First-principles data

Q: What does DFT-HSE06 give for Pb$_4$Cd$_2$Se$_3$Te$_3$ [Cm, no. 8] (external pressure of 4.5 GPa)?
A: The longest distance from Cd to its first shell of neighbours is 3.051 Å and the change in volume is -7.455 %.